Mg5Zn4 in I4/mmm | PET-MAD-S 1.6 (machine-learned potential) | volume of the conventional unit cell: 325.1 Å³ | number of formula units Z: 2
Cd2 Ga1 Pt3 in R-3m | r2SCAN | cell volume (hexagonal axes, Z = 3): 308.2 Å³
F6 Hg1 K1 Li1 in P312 | HSE06 | cell volume V: 148.6 Å³ | number of atoms in the cell: 9 | volume per atom: 16.51 Å³
SrAgSb in P63/mmc | PBEsol | unit cell volume (6 atoms): 164.1 Å³ | volume per atom: 27.36 Å³
rutile vanadium(IV) oxide | LDA | unit cell volume: 55.97 Å³ | number of atoms in the cell: 6
La12AsPS10 in C2/m | PET-OMat-S (machine-learned potential) | unit cell volume: 1246 Å³ | number of atoms in the cell: 48
boron nitride in F-43m | PET-OMat-S+D3(BJ) (machine-learned potential) | cell volume: 46.83 Å³ | number of formula units Z: 4
Au1 Ca1 Sb1 Sr1 in F-43m | r2SCAN | conventional cell volume (16 atoms): 457.1 Å³
zirconium titanate in C2/m | r2SCAN | unit cell volume (24 atoms): 320.3 Å³
Ba4BiZr2SbO12 in R3 | r2SCAN | cell volume (hexagonal axes): 919.2 Å³ | number of atoms in the cell: 60
Al1 As4 B1 Ga4 Sb2 in Cm | PBEsol | cell volume: 545.8 Å³ | number of formula units Z: 2
Al4 Ca1 Ge4 Lu1 in P2/m | SevenNet-0 (machine-learned potential) | cell volume: 211.4 Å³ | number of formula units Z: 1 | volume per atom: 21.14 Å³
Ag1 Cs1 Pd1 Se2 in Imm2 | PBEsol | conventional cell volume (10 atoms): 281.3 Å³
AgTeO in P1 | PBEsol | unit-cell volume (6 atoms): 116.1 Å³
lithium iron arsenide in Pnma | r2SCAN | unit-cell volume (Z = 4): 182.0 Å³ | volume per atom: 15.17 Å³
Mg1 Se2 Zn1 in R3m | r2SCAN | cell volume V (hexagonal axes): 587.2 Å³ | number of formula units Z: 6
La1 Ni2 Sc1 Si2 in P-3m1 | r2SCAN+rVV10 | cell volume V (6 atoms): 104.3 Å³
wurtzite aluminium antimonide in P6_3mc | r2SCAN | cell volume V: 118.2 Å³ | number of atoms in the cell: 4
Bi1 P1 Ru4 in P4mm | PET-OMat-S (machine-learned potential) | unit cell volume: 97.98 Å³ | number of atoms in the cell: 6 | volume per atom: 16.33 Å³
C8H8BrNO2 in P2_1/c | r2SCAN+rVV10 | unit-cell volume (80 atoms): 822.4 Å³
rock-salt AgBr in Fm-3m | PBE | cell volume (Z = 4): 199.3 Å³
Au2ZnGeTe4 in I-4 | PET-OMat-S (machine-learned potential) | volume of the conventional unit cell (16 atoms): 495.5 Å³
Ag2 Ca3 Pd1 in P4/mmm | r2SCAN | volume of the unit cell (6 atoms): 143.0 Å³
LiBeBO3 in P-1 | PET-OMat-S (machine-learned potential) | conventional cell volume: 105.3 Å³ | number of formula units Z: 2
B4 N3 P1 in Imm2 | GFN1-xTB (tight binding) | cell volume: 169.2 Å³ | number of atoms in the cell: 16
Mg1 Pb2 S4 Sn1 in C2/m | PBEsol | unit cell volume (Z = 2): 371.5 Å³ | volume per atom: 23.22 Å³
C4 Mo1 Nb2 W1 in Cm | SOGGA11 | volume of the unit cell: 175.0 Å³ | number of atoms in the cell: 16
C1 Mo1 Pb1 Ti1 in P6_3mc | r2SCAN | volume of the conventional unit cell (Z = 2): 124.5 Å³
Al1 In1 Si2 Sr3 in Imm2 | PBEsol | volume of the unit cell (14 atoms): 392.4 Å³
Cd1 Se1 Te2 Zn2 in P2 | r2SCAN | volume of the conventional unit cell: 154.8 Å³ | number of atoms in the cell: 6
Ag3 Bi1 Se4 in Pc | r2SCAN | conventional cell volume: 450.3 Å³ | number of formula units Z: 2
Cd3 Mg1 Se2 Te2 in Cmmm | BEEF-vdW | volume of the conventional unit cell: 426.1 Å³ | number of atoms in the cell: 16